SnAcRbS4 (space group P21/m, monoclinic) | HSE06 | computed direct gap E_g^dir: 3.34 eV | computed band gap including spin-orbit coupling: 3.27 eV | computed minimum vertical band gap in the presence of SOC: 3.33 eV